Computed values

Task: estimate the r2SCAN result for monoclinic CaBa2F8 (Cm).
Answer: net magnetization 0.14 T

Q: What does r2SCAN give for rhombohedral Co9Mg2Y (R-3m)?
A: The net magnetization is 1.02 T and the spin polarization at the Fermi level is -54 %.

Task: estimate the r2SCAN result for hexagonal Eu7H12Cl2 (P-6).
Answer: net magnetization 1.84 T

Q: What does r2SCAN+U give for Cs2PaNp3O12 (P-1)?
A: The net magnetization is 0.066 T.

Q: What does r2SCAN+rVV10 give for monoclinic Cr2Rb5S6 (C2/c)?
A: The net magnetization is 0.14 T.

Q: What does r2SCAN give for trigonal RuMgAgF6 (P-31c)?
A: The net magnetization is 0.092 T.

Task: estimate the r2SCAN result for SrNb2F11 (Ibam).
Answer: net magnetization 0.054 T and spin polarization at the Fermi level 100 %

Q: What does r2SCAN+U give for elpasolite CrNaRb2F6?
A: The net magnetization is 0.24 T.

Task: estimate the r2SCAN result for cubic Co5Nb (F-43m).
Answer: net magnetization 1.23 T and spin polarization at the Fermi level -51 %

Q: What does r2SCAN+U give for monoclinic Mn4TlO8 (C2/m)?
A: The net magnetization is 0.77 T and the spin polarization at the Fermi level is 100 %.

Task: estimate the r2SCAN result for triclinic Rh2Ni13 (P-1).
Answer: net magnetization 0.82 T and spin polarization at the Fermi level -69 %

Q: What does r2SCAN give for VPd6Au3 (P21/m)?
A: The net magnetization is 0.12 T and the spin polarization at the Fermi level is 40 %.

Task: estimate the r2SCAN result for tetragonal AlFeIr2 (P4/mmm).
Answer: net magnetization 0.96 T and spin polarization at the Fermi level -49 %

Q: What does r2SCAN+U give for triclinic Rh2Ni2O5 (P1)?
A: The net magnetization is 0.09 T and the min(E_non-FM) − E_FM is -76 meV per magnetic atom.

Task: estimate the r2SCAN+U result for LiBaCeBr6 (P-31c).
Answer: net magnetization 0.036 T

Q: What does r2SCAN+rVV10 give for monoclinic MnGeTe4 (P2/m)?
A: The net magnetization is 0.20 T and the spin polarization at the Fermi level is 30 %.